Within DFT (r2SCAN), F6LiRb2Yb [Fm-3m] is found to have an enthalpy of formation of -3.48 eV per atom. a (1-10)-oriented C20H26O16Zn2 surface [P-1] (terminated by O (out of ZnC3HO2), with H, C, O, ZnC3HO (out of ZnC3HO2) and CO beneath) was studied in r2SCAN+rVV10, where its directionally averaged tensile surface stress equals -0.1 N/m.